DFT results

With r2SCAN meta-GGA, we obtain for FeOCl (Pmmn) a Curie Weiss temperature of -705 K.
With r2SCAN meta-GGA, we obtain for Ta<sub>5</sub>VMo<sub>6</sub> (Immm) a states at the Fermi level per eV per atom of its element (Ta 5d) of 0.37, a states at the Fermi level per eV per atom of its element (V 3d) of 0.59 and a states at the Fermi level per eV per atom of its element (Mo 4d) of 0.58.
Calculations on Ir<sub>2</sub>InSi<sub>2</sub> (I4/mmm) with r2SCAN meta-GGA yield a states at the Fermi level of 0.29 per eV per atom.
With r²SCAN+SOC, we obtain for p-type transport in Ba<sub>3</sub>Ga<sub>2</sub>N<sub>4</sub> (Pnna) a highest power factor over relaxation time (300 K) of 8.8 ×10¹⁰ W/(m K² s), a highest power factor over relaxation time (600 K) of 12 ×10¹⁰ W/(m K² s) and a highest power factor over relaxation time (900 K) of 13 ×10¹⁰ W/(m K² s).
Calculations on ZrPd3In2 (P-3m1) with r²SCAN+rVV10 yield a surface energy of the lowest termination of the easiest face of 1.14 J/m² and a work function of the lowest termination of the easiest face of 4.70 eV.
Calculations on TlBiGeS4 (P21/c) with r²SCAN+rVV10 yield a mean Bader charge (Tl) of 0.69 e, a mean Bader charge (Bi) of 1.41 e, a mean Bader charge (Ge) of 1.40 e and a mean Bader charge (S) of -0.87 e.
Calculations on the Cu vacancy in La<sub>2</sub>Cu<sub>2</sub>O<sub>2</sub>TeS (P4mm) with HSE06 hybrid DFT yield a transition level above valence band (0/-1) of 0.03 eV and a transition level below conduction band (0/-1) of 2.27 eV.
Calculations on Ti<sub>4</sub>SnS<sub>10</sub> (C2/m) ((001) plane strained biaxially by +3.6%) with mTASK yield a computed smallest direct gap of 1.092 eV.
Calculations on Pt incorporated on the Pd sublattice (next to 6 Ag, 4 Pd and 2 Sn) in Pd<sub>3</sub>Ag<sub>2</sub>Sn (C2/m) (substituted fraction x = 1/18) with r2SCAN meta-GGA yield a density of states within about 0.4 eV of the Fermi level of 0.282 states/eV per atom.
With r2SCAN meta-GGA, we obtain for Na10O3Br4 (I4/mmm) an electron mass (in the ab plane) of 0.34 m_e and an electron mass (along c) of 0.35 m_e.
With r2SCAN meta-GGA, we obtain for SmFe4P12 (Im-3) an interband ε2 (3 eV) of 17 and an interband ε2 (5 eV) of 19.
With HSE06 hybrid DFT, we obtain for Y<sub>2</sub>FeRu<sub>5</sub>B<sub>2</sub> (P4/mbm) a computed band gap of 0.00 eV.
Calculations on an O self-interstitial in In<sub>6</sub>MoO<sub>12</sub> (R-3) with r²SCAN with HSE06 band edges yield a unpaired electrons (charge +3) of 1, a unpaired electrons (charge +1) of 1, a unpaired electrons (charge 0) of 0.00 and a unpaired electrons (charge -2) of 0.00.
With r²SCAN+rVV10 shifted to the HSE06 gap, we obtain for C<sub>36</sub>H<sub>16</sub>N<sub>4</sub>O<sub>2</sub> (P-1) an efficiency of an ideal solar cell 0.5 μm thick by direct absorption of 31.3 %.
Calculations on a-Al<sub>0.68</sub>Mg<sub>0.32</sub>O<sub>x</sub>N<sub>y</sub> (N/(N+O) = 0.18) with r²SCAN with HSE06's shift (remark: a learned potential made the glass) yield a computed Tauc gap of 4.406 eV and a refractive index at 633 nm of 1.748.
With r2SCAN meta-GGA, we obtain for Sr<sub>6</sub>In<sub>5</sub>Ga (Cmmm) a wavelength (dip in reflectance) of 550 nm and a reflectance (dip in reflectance) of 51 %.
Calculations on Ti<sub>2</sub>GeN (R-3m) with r²SCAN+D3(BJ)-ATM yield a Drude plasma energy (mean over directions) of 5.351 eV, a Drude plasma energy (in the basal plane) of 5.841 eV, a Drude plasma energy (along c) of 4.201 eV, a resistivity times mean free path, ρλ (mean over directions) of 10.13 10⁻¹⁶ Ω m², a resistivity times mean free path, ρλ (in the basal plane) of 8.637 10⁻¹⁶ Ω m² and a resistivity times mean free path, ρλ (along c) of 15.49 10⁻¹⁶ Ω m².
With r²SCAN+rVV10, we obtain for CsNaMg<sub>2</sub>As<sub>2</sub> (P4mm) a mean electron effective mass of 0.19 m_e.
Calculations on Zn<sub>3</sub>TeSe<sub>2</sub> (Cc) (gap: own, wavelength: 589, thickness: 500) with r²SCAN with independent particles and r²SCANh's gap, at 589 nm yield a refractive index at 589 nm, if that lies below the direct gap of 2.763 and a birefringence at 589 nm, if that lies below the direct gap of 0.011.
With r²SCAN+U shifted to the HSE06 gap, we obtain for YCrSnO<sub>6</sub> (Cc) a computed onset above band gap of 0.12 eV, an onset of direct absorption at 10 per μm of 1.99 eV, a direct absorption at 589 nm of 29 per μm and an efficiency of an ideal solar cell 0.5 μm thick by direct absorption of 24.1 %.
With r2SCAN meta-GGA, we obtain for the (001) surface of Zn2GeSiP4 (I-4) (ending in half a plane of P over ZnSi, from the bulk band edges) a surface ionization energy of 5.83 eV.
Calculations on Cl on O's site in Bi10Mo3O24 (C2) (site 4c at 0.18 0.14 0.84) with r²SCAN with HSE06 band edges (remark: further charges may be stable) yield a zero phonon line (hole capture at charge 0) of 2.53 eV, a relaxation energy (hole capture at charge 0) of 0.79 eV, a mean phonon energy (hole capture at charge 0) of 71 meV, a lower bound on the Huang Rhys factor (hole capture at charge 0) of 11.0, a classical barrier to nonradiative capture (hole capture at charge 0) of 0.96 eV and an emission peak if radiative (hole capture at charge 0) of 1.74 eV.
Calculations on Cs<sub>2</sub>NpF<sub>8</sub> (I4/mmm) with r²SCAN+U yield an energy above hull of 0.0 meV/atom and a density of 3.90 g/cm³.
With r²SCAN+rVV10, we obtain for InGeAsS (P3m1) a mean on site force constant (In) of 150 N/m, a mean on site force constant (Ge) of 178 N/m, a mean on site force constant (As) of 149 N/m and a mean on site force constant (S) of 127 N/m.